Computed values

vacancy-ordered double perovskite Cs2SnCl6 (space group Fm-3m)
functional: AM05
unit cell volume (36 atoms): 1221 Å³
volume per atom: 33.90 Å³

GeBiSe3 (space group R-3, no. 148)
functional: r2SCAN+D3(BJ)
unit cell volume (hexagonal axes, 30 atoms): 834.5 Å³
volume per atom: 27.82 Å³

Ca2RhPtP2 (space group Pmc2_1, no. 26)
functional: r²SCAN
unit cell volume: 233.4 Å³
number of atoms in the cell: 12

Pd4AuCuSn2 (space group Pmmm, no. 47)
functional: PET-OMat-S (machine-learned potential)
unit cell volume (8 atoms): 133.0 Å³

Hf5Ta3N12 (space group I213)
functional: r²SCAN
unit cell volume (80 atoms): 983.2 Å³

NdGaSb2 (space group I-42d, no. 122)
functional: r²SCAN
unit cell volume (Z = 8): 858.9 Å³
volume per atom: 26.84 Å³

CdHg2Te3 (space group Imm2)
functional: Stillinger-Weber (force field)
unit cell volume (Z = 2): 405.5 Å³

GdZn2Al2 (space group Fmmm, no. 69)
functional: r²SCAN
unit cell volume (Z = 4): 367.2 Å³
volume per atom: 18.36 Å³

Tb2Co2Ge (space group Cmmm)
functional: r²SCAN
unit cell volume (Z = 2): 192.3 Å³

Ta2Nb2AsP3 (space group Pmm2)
functional: r²SCAN
unit cell volume: 129.9 Å³
number of formula units Z: 1
volume per atom: 16.24 Å³

Sr6NiPt (space group P312, no. 149)
functional: r²SCAN
unit cell volume: 334.7 Å³
number of formula units Z: 1

titanium oxybromide (space group Pmmn, no. 59)
functional: GGA-PBE
remark: it relaxed far from the starting structure
unit cell volume: 127.0 Å³
number of atoms in the cell: 6

In2GaNAs2 (space group Imm2)
functional: SevenNet-l3i5 (machine-learned potential)
unit cell volume (12 atoms): 261.3 Å³

FeCo2PdNi4 (space group P-4m2, no. 115)
functional: GGA-PBEsol
unit cell volume (8 atoms): 88.50 Å³

lutetium monoselenide (space group P6_3mc, no. 186)
functional: GGA-PBEsol
unit cell volume (4 atoms): 112.2 Å³

HfTi3O8 (space group Cm)
functional: GGA-PBEsol
unit cell volume: 299.1 Å³
number of atoms in the cell: 24
volume per atom: 12.46 Å³

Ca2SeH2 (space group I4/mmm, no. 139)
functional: GGA-PBEsol
unit cell volume: 162.4 Å³
number of formula units Z: 2

Y4AsP2Sb (space group Cmmm, no. 65)
functional: PET-MAD-S 1.6 (machine-learned potential)
unit cell volume: 401.2 Å³
number of atoms in the cell: 16

CoRh4Al5 (space group P4/m, no. 83)
functional: PET-OMat-S (machine-learned potential)
unit cell volume (10 atoms): 131.5 Å³
volume per atom: 13.15 Å³

ordered SnS0.6Te0.4 (space group R-3m, no. 166)
functional: GGA-PBEsol
unit cell volume (hexagonal axes): 791.8 Å³
number of atoms in the cell: 30

Y2Zr2N3 (space group R-3m, no. 166)
functional: r²SCAN
unit cell volume (hexagonal axes, 21 atoms): 323.6 Å³

NaSH·H2O (space group C2/m, no. 12)
functional: r2SCAN+rVV10
unit cell volume: 346.1 Å³
number of atoms in the cell: 24
volume per atom: 14.42 Å³

LiGdSiO4 (space group Pnma, no. 62)
functional: r²SCAN
unit cell volume (Z = 4): 341.9 Å³

RbCrW2O8 (space group P-3m1, no. 164)
functional: r2SCAN+U
unit cell volume (12 atoms): 208.2 Å³

LaMnFeSi2 (space group I-4m2, no. 119)
functional: PET-OMat-S (machine-learned potential)
unit cell volume (10 atoms): 167.8 Å³

BeCd3Se2Te2 (space group C2)
functional: SevenNet-0 (machine-learned potential)
unit cell volume (16 atoms): 464.8 Å³
volume per atom: 29.05 Å³

CdHgSe2 (space group P-4m2, no. 115)
functional: PBE+D3(BJ)
unit cell volume: 116.5 Å³
number of formula units Z: 1
volume per atom: 29.13 Å³

Ni11Si5 (space group Pm-3m, no. 221)
functional: r²SCAN
unit cell volume: 168.9 Å³
number of formula units Z: 1

Ba2SnSb3 (space group Pm)
functional: r2SCAN+rVV10
unit cell volume (Z = 1): 211.0 Å³
volume per atom: 35.17 Å³

Fr2AgTaS4 (space group Fddd, no. 70)
functional: r2SCAN+rVV10
unit cell volume: 2119 Å³
number of atoms in the cell: 64
volume per atom: 33.11 Å³

D03 Mn3Ga (space group Fm-3m)
functional: GGA-PBEsol
remark: not the ground state
unit cell volume: 180.4 Å³
number of atoms in the cell: 16

Mg2PbN (space group P-3m1)
functional: r²SCAN
unit cell volume (8 atoms): 142.6 Å³